Calculated properties

RPBE gives the (11-20) surface of ZrAgZn (P63/mmc) (slab: large) a RPBE ΔE_ads(*H) of -0.71 eV, a RPBE adsorption energy of CO of -1.64 eV and a H adsorption energy minus CO adsorption energy (RPBE) of 0.94 eV.